DFT results

With TASK, we obtain for PuOs₂ (P6₃/mmc, no. 194) (remark: doubtful) a total magnetic moment of 4.37 μB per formula unit.
With HSE06+D3(BJ), we obtain for Fe₂Ta₂Te₅Se (Pm, no. 6) (remark: another spin order may be lower) a total magnetic moment of 5.86 μB per formula unit.
Calculations on bismuth sesquioxide (C2/c, no. 15) with PBE yield a total magnetic moment of 0.00 μB per formula unit.
With r2SCAN, we obtain for MgBeS2 (I-42d) a total magnetic moment of 0.00 μB per formula unit.
Calculations on La2Si3O9 (P63/m) with r2SCAN yield a total magnetic moment of 0.00 μB per formula unit.
With r²SCAN+rVV10, we obtain for MgInCl3 (Pnma) a total magnetic moment of 0.00 μB per formula unit.
Calculations on Li₅PrO₄ (C2/m, no. 12) with r2SCAN (remark: 4f moments left out) yield a total magnetic moment of 0.00 μB per formula unit.
With HSE06, we obtain for ErMnFe₄ (F-43m, no. 216) (remark: another spin order may be lower) a total magnetic moment of 16.97 μB per formula unit.
Calculations on Hg₂In₂PaI₆ (C2/m, no. 12) with r²SCAN+rVV10 yield a total magnetic moment of 0.00 μB per formula unit.
Calculations on rubidium tribromide (P2₁/c, no. 14) with r²SCAN+rVV10 yield a total magnetic moment of 0.00 μB per formula unit.
Calculations on KTa2O5 (Cmmm) with r²SCAN+rVV10 yield a total magnetic moment of 0.00 μB per formula unit.
Calculations on Fe₃PdN (Pm-3m, no. 221) with r2SCAN yield a total magnetic moment of 8.79 μB per formula unit.
With PBEsol, we obtain for Mn3TeO6 (R-3) (remark: other calculations of this phase find no net moment) a total magnetic moment of 14.96 μB per formula unit.
With r2SCAN, we obtain for SrP₄O₁₁ (P2, no. 3) a total magnetic moment of 0.00 μB per formula unit.
Calculations on WRuB₄ (Pmmn, no. 59) with PBE yield a total magnetic moment of 0.00 μB per formula unit.
With r2SCAN, we obtain for Ag₂CdGeSeS₃ (Cm, no. 8) a total magnetic moment of 0.00 μB per formula unit.
Calculations on europium disilicide (I4₁/amd, no. 141) with PBEsol+U (remark: other calculations of this phase find no net moment) yield a total magnetic moment of 7.00 μB per formula unit.
With r2SCAN, we obtain for LiMgScTeO₆ (P1, no. 1) a total magnetic moment of 0.00 μB per formula unit.
With r2SCAN, we obtain for FeCo₂Al₈ (Immm, no. 71) a total magnetic moment of 0.00 μB per formula unit.
Calculations on CsHgPd₂F₈ (P-1, no. 2) with r2SCAN yield a total magnetic moment of 1.00 μB per formula unit.
Calculations on MgZn₃Te₄ (P-43m, no. 215) with r²SCAN+rVV10 yield a total magnetic moment of 0.00 μB per formula unit.
With LDA, we obtain for CsUAuTe3 (Cmcm) (remark: other calculations of this phase find no net moment) a total magnetic moment of 2.00 μB per formula unit.
Calculations on Ge₃Si (P-4m2, no. 115) with r2SCAN yield a total magnetic moment of 0.00 μB per formula unit.
With PBEsol, we obtain for Cu₃Zn₂Ga (P4/mmm, no. 123) a total magnetic moment of 0.00 μB per formula unit.
With PBE+U, we obtain for Y₂CoGe₂O₈ (P1, no. 1) a total magnetic moment of 0.00 μB per formula unit.
With LDA, we obtain for Zr2IrAu2In (Amm2) a total magnetic moment of 0.00 μB per formula unit.
Calculations on (NO2)RuF6 (Cmmm) with r²SCAN+rVV10 yield a total magnetic moment of 0.00 μB per formula unit.
Calculations on NaCH₂ON₅·2H₂O (C2/c, no. 15) with r2SCAN yield a total magnetic moment of 0.00 μB per formula unit.
Calculations on PbCdZn₄BeIn₈Se₂₀ (I-4, no. 82) with r²SCAN+rVV10 yield a total magnetic moment of 0.00 μB per formula unit.
With r²SCAN+U, we obtain for CrRuO₄ (P2/c, no. 13) a total magnetic moment of 0.00 μB per formula unit.
With r2SCAN, we obtain for BaCu₄TiO(PO₄)₄ (P42₁2, no. 90) a total magnetic moment of 0.00 μB per formula unit.
Calculations on dialuminium titanium pentaoxide (C2/c, no. 15) with r2SCAN yield a total magnetic moment of 0.00 μB per formula unit.